We ran PBEsol on SrMg<sub>2</sub>As<sub>2</sub> [P-3m1] and found that its conventional cell volume is 123.1 Å³, its number of atoms in the cell is 5 and its volume per atom is 24.62 Å³. When Pt2Cu3 [R-3m] is calculated with r²SCAN, the conventional cell volume (hexagonal axes) is 199.3 Å³ and the number of formula units Z is 3.